Simulation summary

3R-calcium disilicide
functional: r2SCAN+rVV10
volume of the unit cell (hexagonal axes): 200.2 Å³
number of atoms in the cell: 9
volume per atom: 22.25 Å³

tetragonal CuFeO2 (cuprous ferrite) [P4_1, No. 76]
functional: r²SCAN
volume of the unit cell: 222.9 Å³
number of atoms in the cell: 16

monoclinic Ge2STe [P2_1/m, No. 11]
functional: r²SCAN
volume of the unit cell: 201.1 Å³
number of formula units Z: 2
volume per atom: 25.14 Å³

monoclinic Sn2Zn2SbP3 [C2, No. 5]
functional: HSE
volume of the unit cell: 396.3 Å³
number of formula units Z: 2
volume per atom: 24.77 Å³

orthorhombic RuTa5 [Cmmm, No. 65]
functional: HISS+SOC
volume of the unit cell: 204.2 Å³
number of formula units Z: 2

cubic WNb3 [Fm-3m, No. 225]
functional: r²SCAN
volume of the unit cell: 277.5 Å³
number of atoms in the cell: 16

hexagonal MoWS4 [P-6m2, No. 187]
functional: r2SCAN+rVV10
volume of the unit cell (6 atoms): 108.4 Å³

CsK3Te2Cl8I4 [P-4m2]
functional: SevenNet-l3i5 (machine-learned potential)
volume of the unit cell (18 atoms): 665.7 Å³

monoclinic GaZnSi2P4 [C2, No. 5]
functional: r2SCAN+rVV10
volume of the unit cell: 2461 Å³
number of atoms in the cell: 128

triclinic VFe2Sr3O8 [P1, No. 1]
functional: PBE+U
volume of the unit cell (Z = 2): 373.0 Å³

orthorhombic AlGaO3 [Pna2_1, No. 33]
functional: r²SCAN
volume of the unit cell: 381.2 Å³
number of formula units Z: 8

rhombohedral ReSTe [R3m, No. 160]
functional: PBE+D3(BJ)
volume of the unit cell (hexagonal axes): 181.0 Å³
number of formula units Z: 3
volume per atom: 20.11 Å³

tetragonal CaSrS6 [P-4, No. 81]
functional: LDA
volume of the unit cell: 156.4 Å³
number of formula units Z: 1

tetragonal HfFr4Se4 [I-42m, No. 121]
functional: r2SCAN+rVV10
volume of the unit cell: 786.4 Å³
number of formula units Z: 2

delta-tantalum nitride [Fm-3m, No. 225]
functional: HSE
volume of the unit cell: 84.08 Å³
number of atoms in the cell: 8

orthorhombic CrZn3N4 [Pmn2_1, No. 31]
functional: r²SCAN
volume of the unit cell (Z = 2): 180.5 Å³
volume per atom: 11.28 Å³

SrCu2BiF8 [P-1]
functional: r²SCAN
volume of the unit cell (Z = 1): 171.9 Å³

rhombohedral Zr3Si4C7 [R3m, No. 160]
functional: SevenNet-0 (machine-learned potential)
volume of the unit cell (hexagonal axes, 42 atoms): 541.5 Å³
volume per atom: 12.89 Å³

triclinic As2SO2 [P1, No. 1]
functional: r2SCAN+D3(BJ)
volume of the unit cell (5 atoms): 95.58 Å³
volume per atom: 19.12 Å³

tetragonal Sc4BiTe3 [I4/mmm, No. 139]
functional: r²SCAN
volume of the unit cell (16 atoms): 414.2 Å³
volume per atom: 25.89 Å³

cubic Y3MgO [Pm-3m, No. 221]
functional: HSE
volume of the unit cell (5 atoms): 112.8 Å³

monoclinic PtCu6O8 [C2/m, No. 12]
functional: r²SCAN
volume of the unit cell (60 atoms): 711.6 Å³
volume per atom: 11.86 Å³

triclinic IrPbCl6 [P-1, No. 2]
functional: r2SCAN+rVV10
volume of the unit cell: 398.1 Å³
number of formula units Z: 2

2H delafossite copper aluminum oxide
functional: GGA-PBEsol
volume of the unit cell (Z = 2): 79.37 Å³